Calculated properties

Sn-Bi compound Sn₃Bi₂ in Pn-3m, No. 224
functional: DFT (PBEsol)
cell volume V: 373.8 Å³
number of formula units Z: 2

Mg₂NbO₃ (magnesium niobium oxide) in C2/m, No. 12
functional: r2SCAN meta-GGA
cell volume V (Z = 2): 116.5 Å³

Cu in Fm-3m, No. 225
functional: r2SCAN meta-GGA
cell volume V (4 atoms): 45.72 Å³

Ga2AsBi in I-42d
functional: HSE06 hybrid DFT
cell volume V (Z = 4): 433.6 Å³
volume per atom: 27.10 Å³

Ge₂Pd₃Pt₃Si in P-6, No. 174
functional: DFT (PBEsol)
cell volume V: 133.4 Å³
number of formula units Z: 1

BiRuO₄ (bismuth ruthenium oxide) in P1, No. 1
functional: HSE06 hybrid DFT
cell volume V: 151.1 Å³
number of atoms in the cell: 12

ordered Zr₀.₅Ti₀.₅O₂ in Cmmm, No. 65
functional: DFT (PBEsol)
cell volume V (12 atoms): 138.1 Å³
volume per atom: 11.51 Å³

Cu₄P₁₁Si in P-4, No. 81
functional: r2SCAN meta-GGA
cell volume V: 276.0 Å³
number of atoms in the cell: 16

Zr-Pt-Zn compound ZrPt₂Zn in Fm-3m, No. 225
functional: HSE06 hybrid DFT
cell volume V (16 atoms): 265.2 Å³

MoWGe4 in F222
functional: r2SCAN meta-GGA
cell volume V: 363.1 Å³
number of formula units Z: 4
volume per atom: 15.13 Å³

Zr₂WRu₃Si₃ (zirconium tungsten ruthenium silicide) in Amm2, No. 38
functional: DFT (PBEsol)
cell volume V: 269.1 Å³
number of formula units Z: 2

Fe3Pd3Pt2 in C222
functional: r2SCAN meta-GGA
cell volume V (Z = 2): 226.6 Å³
volume per atom: 14.16 Å³

Ca₂MgH₆ (calcium magnesium hydride) in P-3m1, No. 164
functional: PET-OMat-S (machine-learned potential)
cell volume V (9 atoms): 94.16 Å³

GeSe₆SrTe in P312, No. 149
functional: r2SCAN meta-GGA
cell volume V: 262.0 Å³
number of formula units Z: 1
volume per atom: 29.11 Å³

Au-Cu-Sn compound AuCuSn₂ in Pnnm, No. 58
functional: DFT (PBE)
cell volume V: 173.3 Å³
number of atoms in the cell: 8

NiAs-type CuSn
functional: DFT (PBEsol)
cell volume V (4 atoms): 74.16 Å³
volume per atom: 18.54 Å³

Mg₄S₃Te in Amm2, No. 38
functional: DFT (PBEsol)
cell volume V: 413.3 Å³
number of formula units Z: 2

Sc₃Hf₂Sb₃ (scandium hafnium antimonide) in P6₃/mcm, No. 193
functional: r2SCAN meta-GGA
cell volume V: 358.7 Å³
number of formula units Z: 2
volume per atom: 22.42 Å³

Mg3Pd4Sn2 in P-3m1
functional: r2SCAN meta-GGA
cell volume V: 153.8 Å³
number of formula units Z: 1

Ag-Cd compound AgCd in P4/mmm, No. 123
functional: TM
cell volume V: 36.37 Å³
number of atoms in the cell: 2
volume per atom: 18.18 Å³

B1 GaSb
functional: DFT-LDA
cell volume V (Z = 4): 179.7 Å³

Li2PbNP in P4/mmm
functional: PBE+D3(BJ)
cell volume V: 74.57 Å³
number of atoms in the cell: 5
volume per atom: 14.91 Å³

Hf₂CoPtGe₂ (hafnium cobalt platinum germanide) in P3m1, No. 156
functional: DFT-LDA
cell volume V (Z = 1): 95.11 Å³

Ba₃Ta₂O₈ (barium tantalum oxide) in R-3m, No. 166
functional: PET-OMAD-S (machine-learned potential)
cell volume V (hexagonal axes): 670.4 Å³
number of formula units Z: 3

wurtzite HgTe
functional: SevenNet-l3i5 (machine-learned potential)
cell volume V (Z = 2): 148.1 Å³

SrFeO₃ (strontium iron oxide) in C2/m, No. 12
functional: r2SCAN+U
cell volume V (20 atoms): 288.0 Å³

C15 Co₂Hf in Fd-3m, No. 227
functional: SevenNet-0 (machine-learned potential)
cell volume V: 326.1 Å³
number of formula units Z: 8

BaSr₂O₃ (barium strontium oxide) in Immm, No. 71
functional: MS0
cell volume V: 236.1 Å³
number of atoms in the cell: 12

Pd₃CoB₄ (palladium cobalt boride) in Pm, No. 6
functional: DFT (PBEsol)
cell volume V: 76.99 Å³
number of formula units Z: 1

GaC (gallium carbide) in P-1, No. 2
functional: r2SCAN+rVV10
cell volume V (Z = 40): 1137 Å³

HfSnS₃ (hafnium tin sulfide) in Pnma, No. 62
functional: r2SCAN+rVV10
cell volume V: 473.6 Å³
number of atoms in the cell: 20
volume per atom: 23.68 Å³

AgCuSnSe3 in Cm
functional: PET-MAD-S 1.6 (machine-learned potential)
cell volume V (12 atoms): 306.0 Å³